Computed values

Task: estimate the PET-OMat-S (machine-learned potential) result for Ca2CuGa3Al4 in P-4m2.
Answer: unit cell volume (10 atoms) 196.8 Å³

Task: estimate the r²SCAN result for Zn3MoN4 in Pmn21.
Answer: unit cell volume 193.6 Å³ and number of atoms in the cell 16

Task: estimate the r2SCAN+rVV10 result for Y2NiZnSi2 in Pmm2.
Answer: unit cell volume (6 atoms) 112.7 Å³

Q: What does mBEEF give for Ca2Ru in Fm-3m?
A: The unit cell volume (Z = 4) is 336.5 Å³.

Q: What does r²SCAN give for BaPdS3 in P63/mmc?
A: The unit cell volume is 232.9 Å³ and the number of atoms in the cell is 10.

Q: What does PET-OMAD-S (machine-learned potential) give for rhombohedral LN in R3c?
A: The unit cell volume (hexagonal axes) is 315.5 Å³ and the number of formula units Z is 6.

Task: estimate the GGA-PBEsol result for Mg2TeF2 in I4/mmm.
Answer: unit cell volume 152.6 Å³ and number of atoms in the cell 10

Task: estimate the r2SCAN+rVV10 result for Mg2ZnBeTe4 in I-4.
Answer: unit cell volume 464.5 Å³, number of atoms in the cell 16 and volume per atom 29.03 Å³

Q: What does GGA-PBE give for TiTaSi2 in Pmm2?
A: The unit cell volume (4 atoms) is 61.26 Å³ and the volume per atom is 15.32 Å³.

Task: estimate the DFT-LDA result for ZrTi4N5 in R-3m.
Answer: unit cell volume (hexagonal axes) 287.6 Å³, number of formula units Z 3 and volume per atom 9.585 Å³

Task: estimate the r2SCAN+rVV10 result for Hg4MnS5 in R3m.
Answer: unit cell volume (hexagonal axes) 740.4 Å³ and number of atoms in the cell 30

Q: What does SevenNet-0+D3(BJ) (machine-learned potential) give for Ge2N2O in Cmc21?
A: The unit cell volume is 276.9 Å³ and the number of atoms in the cell is 20.